First-principles data

crystal, symmetry, functional, B_0 [GPa]
TiNi₂In₅ intermetallic, I4/mmm, r²SCAN, 95
Na3CdBiO, Cmcm, r²SCAN+rVV10, 31
BaMnSi, P4/nmm, r²SCAN+rVV10, 32
barium indium nitride Ba₆In₅N, R3̄c, r²SCAN, 28